Computed values

- Ru₄SrKP₄ in Cmmm, orthorhombic, (001) surface plane: PET-MAD (on structures that it relaxed, not DFT) energy barrier for dissociating gaseous N₂ on the surface from a machine learning force field (MLFF), with structures optimised by the same model 1.03 eV, N₂ dissociation barrier from the adsorbed state, with energies and relaxed structures from a machine-learned interatomic potential 1.75 eV
- Rh₂YEr in Fm3̄m, cubic, (110) surface plane: PET-MAD (on structures that it relaxed, not DFT) energy barrier for dissociating gaseous N₂ on the surface from a machine learning force field (MLFF), with structures optimised by the same model 0.53 eV, N₂ dissociation barrier from the adsorbed state, with energies and relaxed structures from a machine-learned interatomic potential 1.16 eV